Calculated properties

## orthorhombic Mo2CoB2 (Immm)
HSE06 results
unit cell volume (10 atoms): 99.69 Å³